Computed values

Formula, Symmetry, Method, Result
In₄ScCaO₈, "R3m, no. 160", r²SCAN, second-order elastic constant C11 205 GPa; second-order elastic constant C12 117 GPa; second-order elastic constant C13 103 GPa; second-order elastic constant C33 203 GPa; second-order elastic constant C44 38.2 GPa; second-order elastic constant C14 10.9 GPa
AlCr₂B₂ MAB phase, -, r²SCAN, second-order elastic constant C11 505 GPa; second-order elastic constant C12 94.2 GPa; second-order elastic constant C13 73.3 GPa; second-order elastic constant C22 423 GPa; second-order elastic constant C23 108 GPa; second-order elastic constant C33 388 GPa